First-principles data

Compound & Symmetry & System & Functional & Electron–hole binding energy of the lowest direct excitonic state [eV] & Lowest bright exciton energy [eV] & n(589 nm) with excitonic effects \\
\hline
Mg₂PN₃ & Cmc2₁, No. 36 & ε_[010] = -2.4%, uniaxial & HSE06+BSE & 0.534 & 5.348 & 2.103 \\